Computed values

Calculations on Ge4SSe2Te in Pm with TASK yield an electron effective mass m* of 0.30 m_e.

With r2SCAN, we obtain for PbNi2Sn2O7 in I4/mmm (remark: not the ground state) a minimum optical phonon frequency ω_min at the Γ point (imaginary modes negative) of -70.44 cm⁻¹.

Calculations on SrMnIrSi2 in I-4m2 with r2SCAN yield a total magnetic moment per atom of 0.54 Bohr magnetons per atom.

Calculations on valence-band holes in LiNdGe in P-62m with HSE06 yield a peak thermoelectric power factor per relaxation time at 300 K of 14 ×10¹⁰ W/(m K² s), a peak thermoelectric power factor per relaxation time at 600 K of 36 ×10¹⁰ W/(m K² s) and a peak thermoelectric power factor per relaxation time at 900 K of 55 ×10¹⁰ W/(m K² s).

With HSE06, we obtain for Li5Ni2Fe5O12 in C2 a computed bandgap energy of 2.73 eV.

With HSE06, we obtain for a (103)-oriented surface of Sr3Ga2O6 in I4/mmm (terminated by 2 O over Ga and Sr, from the bulk band edges) a surface ionization potential of 5.53 eV.

Calculations on a (010)-oriented surface of Ag2CrTe4 in Imma (terminated by a half layer of Ag over Te) with r2SCAN+rVV10 yield a surface formation energy of 0.28 J/m².

With r2SCAN+rVV10, we obtain for C16H18N4O2 in P-1 a mean Bader charge on carbon atoms of 0.37 e, a mean Bader charge on hydrogen atoms of 0.10 e, a mean Bader charge on oxygen atoms of -1.25 e and a mean Bader charge on nitrogen atoms of -1.30 e.